orthorhombic AuCu (space group Pmmn) by LDA -> unit-cell volume 55.28 Å³, number of atoms in the cell 4, volume per atom 13.82 Å³
orthorhombic Cs2PbSnI3Cl3 (space group Pmmm) by PET-OMat-S (machine-learned potential) -> conventional cell volume 443.0 Å³, number of formula units Z 1, volume per atom 44.30 Å³
rhombohedral ordered SnS1.5Te0.5 (space group R-3m) by PBEsol -> unit cell volume (hexagonal axes) 917.6 Å³, number of atoms in the cell 36
orthorhombic PtPd3 (space group Pmm2) by LDA -> unit cell volume 57.59 Å³, number of atoms in the cell 4